Calculated properties

At the r2SCAN meta-GGA level, Ca3Ir2As4 (C2/m) shows an electronic density of states at the Fermi level N(E_F) of 0.39 per eV per atom. According to r2SCAN meta-GGA, Mg7In5 (C2/m) has an electronic density of states at the Fermi level N(E_F) of 0.38 per eV per atom. At the r2SCAN meta-GGA level, FeRu2Al3 (P4/mmm) shows an electronic density of states at the Fermi level N(E_F) of 0.32 per eV per atom. At the r2SCAN meta-GGA level, Pt5Au (C2/m) shows an electronic density of states at the Fermi level N(E_F) of 1.42 per eV per atom. According to r2SCAN meta-GGA, MoPd3 (R-3m) has an electronic density of states at the Fermi level N(E_F) of 1.17 per eV per atom. According to r2SCAN meta-GGA, Ti12In3Sb (Pmmm) has an electronic density of states at the Fermi level N(E_F) of 0.96 per eV per atom. According to r2SCAN meta-GGA, Ca4AgAu5 (P4/mmm) has an electronic density of states at the Fermi level N(E_F) of 0.46 per eV per atom. At the r2SCAN meta-GGA level, Rh2CrSn (I4/mmm) shows an electronic density of states at the Fermi level N(E_F) of 0.53 per eV per atom. At the r2SCAN meta-GGA level, Y2Co5Ge4 (Fmmm) shows an electronic density of states at the Fermi level N(E_F) of 0.41 per eV per atom. At the r2SCAN meta-GGA level, Sc3Au2Al3 (P-62m) shows an electronic density of states at the Fermi level N(E_F) of 0.48 per eV per atom. At the r2SCAN meta-GGA level, CaMg6In6 (Immm) shows an electronic density of states at the Fermi level N(E_F) of 0.31 per eV per atom. At the r2SCAN meta-GGA level, Ba6Si5N2 (Pmmn) shows an electronic density of states at the Fermi level N(E_F) of 0.21 per eV per atom.